Simulation summary

At the HSE06 with spin–orbit coupling level, electrons in Mg3Zr2TiN6 (C2/m) shows a Seebeck coefficient at 900 K (doping 1e+18 per cm³) of -650 μV/K, a Seebeck coefficient at 900 K (doping 1e+19 per cm³) of -452 μV/K, a Seebeck coefficient at 900 K (doping 1e+20 per cm³) of -259 μV/K and a Seebeck coefficient at 900 K (doping 1e+21 per cm³) of -95 μV/K.
According to r²SCAN+rVV10 shifted to the HSE06 gap, LaYH2I4 (P-6m2) has a refractive index at long wavelengths of 2.25, an electronic permittivity of 5.06, a refractive index at 589 nm of 2.35, a birefringence at long wavelengths of 0.017, a birefringence at 589 nm of 0.026 and a Abbe number of 18.
At the r²SCAN+rVV10 level, monoclinic C6H6Cl3N3O2 (#14) shows a calculated band gap of 3.45 eV.
According to r²SCAN shifted to the HSE06 gap, MgZrNi2Bi2 (I-42d) has a calculated onset above band gap of 0.30 eV, an onset of direct absorption at 10 per μm of 0.87 eV, a direct absorption at 589 nm of 48 per μm and an efficiency of an ideal solar cell 0.5 μm thick by direct absorption of 5.0 %.
According to HSE06, rhombohedral In3Al2P2As3 (#160) (biaxially strained by -1% in the (0001) plane) has a lowest optical phonon at the zone centre (negative if imaginary) of 38.00 cm⁻¹.
At the r²SCAN level, cubic ZrFe4Pd (#216) shows a states at the Fermi level per eV per atom of its element (Zr 4d) of 0.87, a states at the Fermi level per eV per atom of its element (Fe 3d) of 0.79 and a states at the Fermi level per eV per atom of its element (Pd 4d) of 0.45.
According to PBEsol, rhombohedral CsCuF6 (#148) has an elastic constant C33 of 35.33 GPa, an elastic constant C44 of 2.80 GPa, a Poisson's ratio (Hill average) of 0.342, a longitudinal speed of sound in a polycrystal of 2.302 km/s, a transverse speed of sound in a polycrystal of 1.129 km/s and an elastic Debye temperature of 148.8 K.
At the PBE0 level, the (V_O–Hf_Si) defect complex in alpha-quartz silicon dioxide (remark: at or just beyond a band edge in HSE06) shows a transition level above valence band (-1/-2) of 8.31 eV and a transition level below conduction band (-1/-2) of 0.23 eV.
According to r²SCAN+rVV10, thiospinel CuTi2S4 (#227) has a density of 3.88 g/cm³, an energy above competing phases of -25 meV/atom, a cohesive energy of 5.13 eV/atom and a states at Fermi level of 0.46 per eV per atom.
According to r²SCAN, ZrOsGe (P-62m) has a plasma frequency of 4.04 eV, a rms Fermi velocity of 4.76 ×10⁵ m/s, a resistivity times mean free path of 15.9 ×10⁻¹⁶ Ω m², a lowest plasma frequency of 2.32 eV, a highest plasma frequency of 6.19 eV and a resistivity times mean free path along best axis of 7.57 ×10⁻¹⁶ Ω m².
At the r²SCAN level, orthorhombic La2ScZrPt2 (#72) shows a resistivity times mean free path along worst axis of 17.7 ×10⁻¹⁶ Ω m².
According to r²SCAN with spin–orbit coupling, tetragonal CuPS3 (#136) (remark: The undoped crystal's own electrons and holes change the coefficient by 10 μV/K or more up to 10¹⁸ per cm³ at 900 K, and the second set's often at heavier doping and lower temperature too. Those values hang on the gap, and on giving electrons and holes the same relaxation time. r2SCAN usually makes a gap too narrow) has a undoped Seebeck coefficient (a, 900 K) of 225 μV/K.